HfMnSb2 (P-3m1), (0001)-oriented surface, half a layer of Mn termination above Sb
functional: r2SCAN
magnetization integrated within the sphere around each topmost Mn atom: 4.16 Bohr magnetons

CeMn2Si2 (I4/mmm), (103) surface, ending in Mn over Si
functional: r2SCAN
magnetization integrated within the sphere around each topmost Mn atom: 3.82 Bohr magnetons
magnetization integrated within the sphere around each topmost Ce atom: 0.91 Bohr magnetons

YbMo2Al4 (I4/mmm), (1 0 1)-oriented surface, half a layer of Yb termination above Mo
functional: r2SCAN
magnetization integrated within the sphere around each topmost Yb atom: 0.00 Bohr magnetons

FeAl (P4/mmm), (1 1 0)-oriented surface, FeAl termination above FeAl
functional: r2SCAN
magnetization integrated within the sphere around each topmost Fe atom: 2.62 Bohr magnetons

ZnGa2VO6 (C2/c), (1 1 0)-oriented surface, O termination above O and V
functional: r²SCAN+U
magnetization integrated within the sphere around each topmost V atom: 0.75 Bohr magnetons

GdRh3B2 (P6/mmm), (11-21)-oriented surface, half a layer of Rh termination above GdRh2B2
functional: r2SCAN
magnetization integrated within the sphere around each topmost Gd atom: 7.07 Bohr magnetons

Fe3Al8 (C2/c), (1 1 0)-oriented surface, Al termination above FeAl
functional: r2SCAN
magnetization integrated within the sphere around each topmost Fe atom: 2.55 Bohr magnetons

NpCl4 (I41/amd), (1 0 0)-oriented surface, Cl termination above NpCl2
functional: r²SCAN+rVV10
magnetization integrated within the sphere around each topmost Np atom: 2.80 Bohr magnetons